Simulation summary

## ordered CsNa0.5Li0.5ZnO2 in Cm
r2SCAN meta-GGA results
lowest zone-center optical phonon frequency (negative if imaginary): 35.03 cm^-1
⟨ε∞⟩: 3.563
n_avg (long-wavelength limit, mean over directions): 1.888

## κ-Ga2O3
r2SCAN meta-GGA results
enthalpy of formation: -2.07 eV per atom
experiment: Ga2O3 (C2/m): formation enthalpy = -1079 kJ/mol

## a-In2O3–Ga2O3–SnO2 (38.2 mol% In2O3, 24.4 mol% Ga2O3, 37.4 mol% SnO2)
r2SCAN+rVV10 results
remark: a learned potential made the glass
harmonic phonon specific heat at 500 K: 0.458 J g⁻¹ K⁻¹
harmonic phonon specific heat at 600 K: 0.472 J g⁻¹ K⁻¹

## RuMnSrO5 in C2
r2SCAN meta-GGA results
volume: 12.8 Å³ per atom